Q: What does r2SCANh give for Ag24OS7Br8 in P-1?
A: The mean atomic volume is 22.0 A^3/atom.

Task: estimate the r2SCAN+rVV10 result for Ba3In2As4 in C2/m (at 300 K).
Answer: κ_L along a 0.92 W/(m·K), lattice thermal conductivity along the b axis 2.5 W/(m·K) and κ_ph ∥ c 0.97 W/(m·K)

Task: estimate the r²SCAN result for Al substituting for Os in Li2OsCl6 in R-3 (1 in 4).
Answer: D(E) averaged from about 0.4 eV below to about 0.4 eV above E_F 0.194 states/eV per atom, spin polarization near E_F -98.44 %, total spin magnetic moment of the cell 7 μ_B and maximum local spin moment 1.488 μ_B

Q: What does WC give for Ba2AsI in R-3m (remark: doubtful: it includes the strain energy of another functional's geometry)?
A: The formation enthalpy is -1.57 eV atom⁻¹.

Q: What does r²SCAN give for MnAl3 in I4/mmm?
A: The rigidity modulus is 73 GPa and the Young's modulus of elasticity is 168 GPa.

Q: What does r²SCAN give for CrRh12Ir3 in P4/mmm?
A: The D(E_F) is 1.05 per eV per atom.

Task: estimate the r²SCAN result for melt-quenched amorphous B38Ni50Ta12 (remark: a learned potential made the glass; not converged).
Answer: absolute thermoelectric power at 300 K 2.8 μV/K

Task: estimate the r²SCAN result for Mg3Pb4S7 in R-3m (+1.5% uniaxial strain along [0001]).
Answer: average Poisson strain -0.481 %